{"compound": "B2 N2 O1 Pd2 Sr3", "space_group": "I4/mmm", "method": "r2SCAN+rVV10", "cell volume [Å³]": 304.2, "number of formula units Z": 2}
{"compound": "Gd1 Ni2 Sn1", "space_group": "P63/mmc", "method": "DFT-r2SCAN", "cell volume (8 atoms) [Å³]": 143.5}
{"compound": "BaTiS3", "space_group": "Pm-3m", "method": "MACE-MPA-0 (machine-learned potential)", "cell volume (5 atoms) [Å³]": 112.1, "volume per atom [Å³]": 22.42}
{"compound": "Cu1 Ni2 O3", "space_group": "Cmcm", "method": "DFT-PBE", "cell volume (24 atoms) [Å³]": 228.9, "volume per atom [Å³]": 9.538}
{"compound": "In3 Se1 Te4", "space_group": "R-3m", "method": "r2SCAN+rVV10", "cell volume (hexagonal axes) [Å³]": 702.2, "number of atoms in the cell": 24}
{"compound": "chalcopyrite CuGaTe2", "method": "HSE06+D3", "cell volume (16 atoms) [Å³]": 419.8}
{"compound": "ZrNi2P2", "space_group": "I4/mmm", "method": "DFT-r2SCAN", "cell volume [Å³]": 129.0, "number of formula units Z": 2, "volume per atom [Å³]": 12.90}
{"compound": "Ba1 Ga2 Ge1 In1", "space_group": "Imm2", "method": "DFT-r2SCAN", "cell volume [Å³]": 246.7, "number of formula units Z": 2, "volume per atom [Å³]": 24.67}
{"compound": "N2 Sc3", "space_group": "P-3m1", "method": "DFT-HSE06", "cell volume [Å³]": 70.22, "number of atoms in the cell": 5}
{"compound": "Cu1 Hf1 Mo1 Zr1", "space_group": "P4mm", "method": "vdW-DF3-opt2", "cell volume [Å³]": 69.77, "number of formula units Z": 1}
{"compound": "hexagonal Pd2Ge", "method": "PET-OMAD-S (machine-learned potential)", "cell volume (Z = 3) [Å³]": 132.2}
{"compound": "Li4Nb4SO7", "space_group": "Cm", "method": "DFT-r2SCAN", "cell volume (Z = 2) [Å³]": 332.1, "volume per atom [Å³]": 10.38}